Ru2GaB (Cmcm) by r2SCAN meta-GGA → optical absorption per unit volume of a small spherical particle in water between 400 and 700 nm 11 μm²/μm³, optical absorption per unit volume of a small spherical particle in water between 700 and 1350 nm 5.4 μm²/μm³
W2Ni3Si Laves phase(11-22) by r2SCAN meta-GGA → vacuum work function 4.60 eV
Rb2SrNiF6 (Fm-3m) by r2SCAN+U → hull distance 39 meV per atom, calculated density 4.28 g cm⁻³
Al(111)/Ti-terminated Ti2SC(0001) by r2SCAN+rVV10 → work of separation 3.52 J/m², W_ad (capped at 2γ_metal) 2.06 J/m², contact angle (CA) 0 degrees, film–substrate separation 2.35 Å
Fe(110)/NaCl(001) by r2SCAN+rVV10 (remark: this method failed a lab check: a work of adhesion's change between two substrates) → work of separation 0.470 J/m², W_ad (capped at 2γ_metal) 0.473 J/m², contact angle (CA) 146 degrees
ZnMoF6 (I4/mmm) by r2SCAN meta-GGA → magnetic moment 0.25 Bohr magnetons per atom
monoclinic ZrO2 (P21/c), Sc on Zr's site by HSE06 hybrid DFT (remark: shallow levels aren't counted) → lowest stable charge state q_min -1 e
TiNb3O6 (R-3), C_O center, 18f site at (0.03, 0.21, 0.67), most favorable growth conditions for the defect by r2SCAN with HSE06 band edges → energy of defect formation with the Fermi level at the gap centre 2.61 eV
AgCu2TaSe4 (P-42m), vanadium incorporated on the Ta sublattice by r2SCAN+rVV10 with HSE06 band edges → number of singly occupied orbitals in the 0 charge state 0.00, number of singly occupied orbitals in the -1 charge state 1
W5Mo4 (I4/mmm), (100) biaxial strain, ε_∥ = -3%, ε_⊥ = 0 by PET-OMAD-S (machine-learned potential) → lowest zone-centre optic mode frequency (negative when imaginary) 128.5 cm-1
CaNiGeSi2 (I4mm) by PBEsol+DMFT → largest paramagnetic-state d-shell local moment at long times 0.014 μB, largest instantaneous d-electron local moment 0.953 μB, m*/m_band 1.040
HfZrC (C2/m) by r2SCAN meta-GGA → unscreened Drude plasma frequency ħω_p 3.87 eV, lowest bare plasma energy over all polarisations 3.17 eV, lowest plasmon energy 17.38 eV, −ε′/ε″ (633 nm) 0.15, fraction of incident sunlight absorbed by an opaque specimen 48 %, T_lum (film thickness 10 nm) 37 %
Cs2BiWO4(PO4) (Ibca) by HSE06 hybrid DFT → calculated band gap 5.26 eV
SnWMoSe6 (Cm) by r2SCAN+rVV10 → lowest zone-centre optic mode frequency (negative when imaginary) 32.77 cm-1
P63/mcm Sc5Ge3(0001) on F-43m GaAs(111)B by r2SCAN+rVV10 → minimum atom–atom distance between film and substrate 2.50 Å, interfacial dipole energy -1.66 eV
RbErGeBr6 (P312) by r2SCAN+rVV10 → m_e* (DOS) 1.9 m₀, effective density of states in the conduction band at room temperature 6.6e+19 cm⁻³, E_CB2 − E_CB1 0.31 eV, hole eff. mass 8.8 m₀, hole DOS mass m_dh 8.6 m₀, effective valence band density of states (300 K) 6.3e+20 cm⁻³
BiSbSe3 (P21/m) by HSE06 hybrid DFT (remark: without LO-TO splitting) → highest optical phonon frequency at Γ 210 cm-1
Rb4Ag4BrF15 (Cm) by HSE06 hybrid DFT → calculated direct band gap 2.63 eV, calculated band gap in the presence of spin-orbit coupling 2.45 eV
Sr2AsBr (R-3m), (0001)-plane biaxial strain: +3.6% by r2SCAN meta-GGA → a 4.716 Å, lattice parameter c 21.53 Å, calculated density 3.964 g cm⁻³, ⟨d_NN⟩ 3.195 Å, minimum distance from Sr to its nearest neighbors 3.121 Å, maximum first-shell bond length around strontium 3.417 Å
Rh6CuNiAl4 (I4/mmm), (100)-plane biaxial strain: -1.5% by PBEsol+DMFT → largest paramagnetic-state d-shell local moment at long times 0.758 μB, largest instantaneous d-electron local moment 1.148 μB
MnSi2O5 (C2/c) by r2SCAN+U → ⟨μ_spin(Mn)⟩ including induced moments 5 μB
HfTaIn4 (P4/mmm) by DFT (PBEsol) (remark: without LO-TO splitting) → highest optical phonon frequency at Γ 170 cm-1
V3NbAl2N2 (P3m1), -1.5% biaxial strain in the (11-20) plane by PET-OMat-S (machine-learned potential) → V/N 12.3 Å³ per atom
Co2RhCl8 (C2/m) by r2SCAN+U+rVV10 → ρ × λ (worst axis) 762 ×10⁻¹⁶ Ω m²